Calculations on Cu12Zn3Sn (#123) with DFT (r2SCAN) yield a cell volume of 199.8 Å³, a number of formula units Z of 1 and a volume per atom of 12.49 Å³. Calculations on WC-type TaC with PET-OMat-S (machine-learned potential) yield a volume of the unit cell of 23.22 Å³, a number of atoms in the cell of 2 and a volume per atom of 11.61 Å³.